With BEEF-vdW, we obtain for spinel CdGa2O4 in Fd-3m a cell volume V of 676.1 Å³ and a number of atoms in the cell of 56.

Calculations on Cu3FeC6N6 in P-31m with PET-OMat-S (machine-learned potential) yield a volume of the conventional unit cell of 277.4 Å³, a number of atoms in the cell of 16 and a volume per atom of 17.34 Å³.

Calculations on Ca2HfO4 in I4/mmm with SevenNet-l3i5 (machine-learned potential) yield a unit cell volume (Z = 2) of 202.1 Å³ and a volume per atom of 14.44 Å³.

Calculations on ordered WS0.5Se1.5 in C2/m with PBE+D3(BJ) yield a unit cell volume (24 atoms) of 462.2 Å³.

With rVV10, we obtain for TaWCo3Al3 intermetallic in Pmm2 (remark: doubtful) a volume of the unit cell of 110.6 Å³ and a number of formula units Z of 1.

Calculations on ordered CsSnCl1.5I1.5 in P-4m2 with MACE-MPA-0 (machine-learned potential) yield a conventional cell volume of 428.4 Å³ and a number of atoms in the cell of 10.

With r²SCAN, we obtain for TiVZnGa intermetallic in F-43m a unit cell volume (16 atoms) of 245.4 Å³.

Calculations on ordered HfS0.2Se1.8 in Cm with r2SCAN+D3(BJ) yield a unit cell volume of 745.0 Å³, a number of atoms in the cell of 30 and a volume per atom of 24.83 Å³.